Computed values

We ran r²SCAN on BaRh6Si4 (No. 187) and found that its ρλ along the worst axis is 24.9 ×10⁻¹⁶ Ω m².
When MgHfCo2 (P4/mmm) is calculated with r²SCAN, the ρλ along the worst axis is 40.6 ×10⁻¹⁶ Ω m².
We ran r²SCAN on Ta3PtN (Cmcm) and found that its ρλ along the worst axis is 19.4 ×10⁻¹⁶ Ω m².
When Mn3Al4 (No. 12) is calculated with r²SCAN, the ρλ along the worst axis is 33.4 ×10⁻¹⁶ Ω m².
When Ti4InAl (No. 12) is calculated with r²SCAN, the ρλ along the worst axis is 38.3 ×10⁻¹⁶ Ω m².
We ran r²SCAN on Ti6In2P (P-62m) and found that its ρλ along the worst axis is 39.6 ×10⁻¹⁶ Ω m².
We ran r2SCAN+rVV10 on La2YMgTe5 (No. 36) and found that its ρλ along the worst axis is 465 ×10⁻¹⁶ Ω m².
When Hf2CuAl3 (No. 166) is calculated with r²SCAN, the ρλ along the worst axis is 15.3 ×10⁻¹⁶ Ω m² and the spin polarization P of the electric current is -11 %.